First-principles data

r²SCAN predicts that Sr2HgPd4Sb3 (P-4m2) has a unit-cell volume (Z = 1) of 233.2 Å³.
GGA-PBEsol gives Ba<sub>2</sub>STe (R-3m, #166) a unit-cell volume (hexagonal axes) of 438.9 Å³, a number of formula units Z of 3 and a volume per atom of 36.58 Å³.
GGA-PBE gives Ti<sub>6</sub>RhGa (Pm-3, #200) a unit cell volume (8 atoms) of 128.6 Å³.
PBE+D3(BJ) gives Al<sub>4</sub>N<sub>3</sub>P (P3m1, #156) (remark: doubtful: the cell may not be fully relaxed) a unit cell volume of 275.8 Å³ and a number of atoms in the cell of 16.
r2SCAN+rVV10 gives Tl<sub>4</sub>UPu<sub>3</sub>S<sub>8</sub> (R-3m, #166) a unit cell volume (hexagonal axes, 48 atoms) of 1292 Å³.
MEAM (force field) predicts that Mn<sub>2</sub>Fe<sub>2</sub>Ni<sub>3</sub> (R3m, #160) has a unit cell volume (hexagonal axes) of 244.1 Å³ and a number of formula units Z of 3.
r2SCAN-L predicts that VTa<sub>2</sub>B<sub>2</sub> (P4/mbm, #127) has a conventional cell volume of 116.9 Å³, a number of atoms in the cell of 10 and a volume per atom of 11.69 Å³.
PBE+D3 predicts that erlichmanite (osmium disulfide) has a unit cell volume (12 atoms) of 177.0 Å³.
r²SCAN gives ZnGa<sub>2</sub>Al<sub>2</sub> (Ibam, #72) a cell volume V of 354.6 Å³, a number of formula units Z of 4 and a volume per atom of 17.73 Å³.
r²SCAN gives LaHf2Fe9 (R-3m) a unit-cell volume (hexagonal axes) of 535.3 Å³ and a number of atoms in the cell of 36.
SevenNet-0 (machine-learned potential) predicts that gamma-Y2Si2O7 (P21/c) has a cell volume V of 292.5 Å³ and a number of formula units Z of 2.
r2SCAN+U gives Y2Cu2O5 (Pnma) a cell volume (36 atoms) of 496.1 Å³ and a volume per atom of 13.78 Å³.
optB88-vdW predicts that tantalum phosphide (I4<sub>1</sub>md, #109) has a unit cell volume of 128.0 Å³, a number of formula units Z of 4 and a volume per atom of 16.00 Å³.
r²SCAN predicts that NaTlBi<sub>2</sub> (P4/mmm, #123) has a conventional cell volume (Z = 1) of 120.2 Å³.
GGA-PBEsol predicts that MgGeSb<sub>2</sub>O<sub>8</sub> (C2/m, #12) has a cell volume V (24 atoms) of 299.5 Å³.
PET-MAD-S 1.6 (machine-learned potential) predicts that AgZn<sub>2</sub>AlS<sub>4</sub> (I-42m, #121) has a cell volume V of 326.5 Å³ and a number of atoms in the cell of 16.